Computed values

Within r2SCAN+rVV10+SOC, Hf3Cu2Ag (space group Cmm2) is found to have a computed band-gap energy of 0.00 eV.

Co4Ag3SrO12 (space group Im-3, #204) was studied in hybrid DFT (HSE06), where its computed band-gap energy equals 0.00 eV.

BiKTe2O8 (space group C2/c, #15) was studied in hybrid DFT (HSE06), where its computed band-gap energy equals 3.27 eV.

AcBrF2 (space group Cmcm, #63) was studied in hybrid DFT (HSE06), where its computed band-gap energy equals 6.10 eV.